{"formula": "Ga4AlAs5", "sg": "I-4", "xc": "r2SCAN", "remark": "doubtful", "average electronic part of the relative permittivity": 10.74, "directionally averaged long-wavelength refractive index": 3.277}
{"formula": "K2LiScI3Br3", "sg": "#8", "xc": "PBEsol", "average electronic part of the relative permittivity": 4.045, "directionally averaged long-wavelength refractive index": 2.011}
{"formula": "SiO2", "sg": "P6322", "xc": "r2SCAN", "remark": "doubtful: the cells may differ in a second way, such as a distortion that only some of them made, so their differences needn't come from the stated change", "average electronic part of the relative permittivity": 2.088, "measured": "SiO2 (α-quartz, P3121): electronic permittivity = 2.4"}
{"formula": "Na3Ba2CaP2Bi", "sg": "#38", "xc": "PBEsol", "remark": "doubtful", "average electronic part of the relative permittivity": 9.899, "directionally averaged long-wavelength refractive index": 3.146}
{"formula": "chalcopyrite ZnSiN2", "xc": "GAM", "average electronic part of the relative permittivity": 4.849, "directionally averaged long-wavelength refractive index": 2.202, "optical birefringence (extraordinary minus ordinary)": -0.028, "measured": "ZnSiN2 (Pna21): refractive index = 2.205 (film, at 676.4 nm, along c, TE max guided mode, assumed to be n_z)"}
{"formula": "KScTe2", "sg": "#160", "xc": "r2SCAN", "average electronic part of the relative permittivity": 7.010, "directionally averaged long-wavelength refractive index": 2.648}
{"formula": "MgAsPN4", "sg": "Cc", "xc": "EV93", "average electronic part of the relative permittivity": 4.244, "directionally averaged long-wavelength refractive index": 2.060}
{"formula": "CuAlF4", "sg": "#82", "xc": "PBEsol", "remark": "doubtful", "average electronic part of the relative permittivity": 1.844, "directionally averaged long-wavelength refractive index": 1.358}
{"formula": "SrCd2As2O8", "sg": "R-3", "xc": "PBEsol", "average electronic part of the relative permittivity": 4.118, "directionally averaged long-wavelength refractive index": 2.029, "optical birefringence (extraordinary minus ordinary)": -0.002}
{"formula": "Na3MoO3F3", "sg": "R3", "xc": "LDA+U", "average electronic part of the relative permittivity": 2.563, "directionally averaged long-wavelength refractive index": 1.601, "optical birefringence (extraordinary minus ordinary)": -0.093}
{"formula": "HgPb2Br4", "sg": "#12", "xc": "PBEsol", "remark": "doubtful", "average electronic part of the relative permittivity": 5.510, "directionally averaged long-wavelength refractive index": 2.347}
{"formula": "Ba2AuP", "sg": "#225", "xc": "PBEsol", "remark": "doubtful", "average electronic part of the relative permittivity": 20.45, "directionally averaged long-wavelength refractive index": 4.522}
{"formula": "RbIF2", "sg": "#12", "xc": "r2SCAN", "average electronic part of the relative permittivity": 2.318, "directionally averaged long-wavelength refractive index": 1.523}
{"formula": "Mg2ZnO3", "sg": "#9", "case": "-2.4% biaxial strain parallel to (001)", "xc": "r²SCAN+D4", "average electronic part of the relative permittivity": 3.204, "directionally averaged long-wavelength refractive index": 1.790}
{"formula": "K2Au2ICl3", "sg": "#8", "xc": "PBEsol", "average electronic part of the relative permittivity": 2.837, "directionally averaged long-wavelength refractive index": 1.684}
{"formula": "SrCa2As2", "sg": "P-3m1", "case": "-2.4% biaxial strain in the (0001) plane", "xc": "PBEsol+D3(BJ)", "average electronic part of the relative permittivity": 7.371, "directionally averaged long-wavelength refractive index": 2.715, "optical birefringence (extraordinary minus ordinary)": 0.083}